Q: What does r2SCAN meta-GGA give for the indium gallium aluminum phosphide In4GaAlP6 (P3m1)?
A: The lowest optical phonon at the zone centre (negative if imaginary) is 38.08 cm⁻¹, the mean lattice thermal conductivity at 300 K is 31.93 W/(m K), the lattice thermal conductivity across the c axis at 300 K is 35.64 W/(m K) and the mean lattice thermal conductivity at 300 K with a single isotope of each element is 32.20 W/(m K).

Q: What does PET-OMat-S (machine-learned potential) give for a Ga-for-Ni substitution (Ga_Ni) in nickel trialuminide (Pnma) (1/8 substitution)?
A: The substitution energy is 2.33 eV.

Q: What does r2SCAN with HSE06 band edges give for a N-for-S substitution (N_S) in orthorhombic lanthanum disulfide (4c position, (x, y, z) = (0.1, 0.25, 0.66), growth chemical potentials minimizing the defect's E_form)?
A: The formation energy with Fermi level at valence band top (charge +1) is 2.87 eV, the formation energy with Fermi level at valence band top (charge 0) is 3.00 eV and the formation energy with Fermi level at valence band top (charge -1) is 4.04 eV.

Q: What does r2SCAN+rVV10 give for a random alloy of B0.625Al0.375N (P63/mmc) (remark: The cell didn't keep the structure that is given, since its atoms lie 0.38 Å (rms) from their sites, so its values are those of a distorted form)?
A: The mixing energy is 257.8 meV/atom, the interaction parameter is 2.200 eV per shared site, the density is 2.74 g/cm³ and the volume above Vegard's law is -1.8 %.